{"compound": "FeS", "space_group": "Cmc21, orthorhombic", "system": "start: r²SCAN", "method": "G₀W₀@r2SCAN", "band gap by G0W0 from r2SCAN [eV]": 0.92, "least direct gap within one spin by G0W0 from r2SCAN [eV]": 0.98, "splitting of the conduction edge between the spins by G0W0 from r2SCAN [eV]": 0.00, "splitting of the valence edge between the spins by G0W0 from r2SCAN [eV]": 0.00, "observed": "FeS (P-62c): band gap = 0.1 eV (p-type)"}